Simulation summary

DFT-LDA gives ordered Al0.5In1.5O3 (No. 146) a unit-cell volume (hexagonal axes, 30 atoms) of 338.0 Å³.
GGA-PBEsol gives yttrium bismuth oxide (Y2BiO2) (No. 139) a unit cell volume of 196.5 Å³, a number of atoms in the cell of 10 and a volume per atom of 19.65 Å³.
r2SCAN0 predicts that Ba3Dy4O9 (R32) has a volume of the conventional unit cell (hexagonal axes, Z = 3) of 807.8 Å³.
GFN1-xTB (tight binding) predicts that gallium aluminum phosphide (Ga2AlP3) (No. 156) has a cell volume (Z = 1) of 132.7 Å³.
r²SCAN gives kesterite-type Cu2ZnSnSe4 a cell volume V (16 atoms) of 369.7 Å³.
GGA-PBE predicts that intermetallic RhHg2 (No. 123) has a volume of the unit cell of 65.88 Å³, a number of formula units Z of 1 and a volume per atom of 21.96 Å³.
HSE gives intermetallic NiCuGa (No. 38) a cell volume of 171.3 Å³ and a number of atoms in the cell of 12.
r²SCAN gives tantalum tungsten ruthenium boride (Ta2WRu5B2) (No. 127) a conventional cell volume (Z = 2) of 261.2 Å³.
r²SCAN predicts that titanium gallium nitride (Ti4GaN2) (No. 194) has a unit-cell volume of 177.7 Å³ and a number of atoms in the cell of 14.
GGA-PBEsol gives manganese indium tin carbide (Mn6InSnC2) (No. 123) a cell volume V of 114.2 Å³ and a number of formula units Z of 1.
r²SCAN predicts that Ti2InB2 (P-6m2) has a volume of the conventional unit cell (5 atoms) of 64.50 Å³.
PBE+D3 predicts that C15 ZrCo2 (No. 227) has a volume of the conventional unit cell of 317.5 Å³ and a number of atoms in the cell of 24.
PET-OMat-S (machine-learned potential) predicts that Fe5Ru (Cmmm) has a unit cell volume (12 atoms) of 145.0 Å³.
r²SCAN gives strontium lanthanum oxide (Sr2La2O5) (No. 11) a unit-cell volume of 620.3 Å³ and a number of formula units Z of 4.
GGA-PBEsol predicts that calcium cadmium phosphide (CaCd2P2) (No. 164) has a unit cell volume (Z = 1) of 108.7 Å³.
PET-OMat-S (machine-learned potential) gives intermetallic ScZrPt4 (No. 216) a unit-cell volume (Z = 4) of 423.5 Å³ and a volume per atom of 17.65 Å³.
r2SCAN+SOC predicts that BeHg3Te2S2 (No. 35) has a cell volume V (16 atoms) of 430.2 Å³.
r2SCAN+U predicts that LiZn2V3O8 (C2/m) has a volume of the unit cell (Z = 2) of 285.9 Å³.
GGA-PBEsol predicts that hafnium ruthenium carbide (Hf2Ru6C) (No. 225) has a unit cell volume (Z = 4) of 497.4 Å³.
MACE-MPA-0 (machine-learned potential) predicts that intermetallic RhCu (No. 221) has a unit cell volume of 26.39 Å³ and a number of formula units Z of 1.
MACE-MPA-0 (machine-learned potential) gives intermetallic RuRh2Co (No. 166) a unit-cell volume (hexagonal axes) of 162.3 Å³ and a number of atoms in the cell of 12.
r²SCAN predicts that tantalum nickel boride (Ta3NiB5) (No. 189) has a cell volume V of 88.38 Å³, a number of atoms in the cell of 9 and a volume per atom of 9.820 Å³.
mBEEF gives intermetallic Ti6HfNb2In3 (No. 65) a conventional cell volume (24 atoms) of 440.0 Å³ and a volume per atom of 18.33 Å³.
GGA-PBEsol gives intermetallic V4WIr5 (No. 123) a cell volume V (Z = 1) of 137.0 Å³.